Computed values

Compound	Space group	System	Functional	MLIP ordering energy (MLIP-relaxed cells, no DFT relaxation) [meV atom⁻¹]
In2TeS2	I41md	pair: S Te	a learned potential, in random cells that it relaxed and DFT didn't	53